First-principles data

ScMgZn₂ (space group No. 225) was studied in DFT (r2SCAN), where its interband ε2 (3 eV) equals 20 and its interband ε2 (5 eV) equals 7.2.
ZrPdP (space group No. 62) was studied in DFT (r2SCAN), where its interband ε2 (3 eV) equals 16 and its interband ε2 (5 eV) equals 8.3.
TaAuAl2 (space group P4/mmm) was studied in DFT (r2SCAN), where its interband ε2 (0.5 eV) equals 28, its interband ε2 (0.75 eV) equals 22, its interband ε2 (1 eV) equals 19, its interband ε2 (1.25 eV) equals 16, its interband ε2 (1.5 eV) equals 17 and its interband ε2 (2 eV) equals 14.
Within DFT (r2SCAN), ZrTiMoPt (space group No. 216) is found to have an interband ε2 (0.5 eV) of 62, an interband ε2 (0.75 eV) of 63, an interband ε2 (1 eV) of 42, an interband ε2 (1.25 eV) of 44, an interband ε2 (1.5 eV) of 40 and an interband ε2 (2 eV) of 26.
Within DFT (r2SCAN), CaY₂Au₂ (space group No. 127) is found to have an interband ε2 (3 eV) of 4.0 and an interband ε2 (5 eV) of 6.3.
Within DFT (r2SCAN), Ca2LaCu9 (space group R-3m) is found to have an interband ε2 (3 eV) of 7.9 and an interband ε2 (5 eV) of 5.6.
Sr₂Ni₄SnAs₃ (space group No. 115) was studied in DFT (r2SCAN), where its interband ε2 (3 eV) equals 7.2 and its interband ε2 (5 eV) equals 7.4.
Within DFT (r2SCAN), Sr3Rh3Sn (space group Cmcm) is found to have an interband ε2 (3 eV) of 10 and an interband ε2 (5 eV) of 3.5.